Calculated properties

[DFT (r2SCAN)] La2Al3Si4 (Cmce): energy above hull = 78 meV/atom, cohesive energy = 4.57 eV/atom, states at Fermi level = 0.31 per eV per atom, unenhanced Sommerfeld coefficient = 6.57 mJ/(mol K²), density = 4.39 g/cm³